First-principles data

Crystal  Space group  Theory  Volume of the conventional unit cell (Z = 2) [Å³]
BaCa2O3  Immm  MACE-MPA-0 (machine-learned potential)  201.7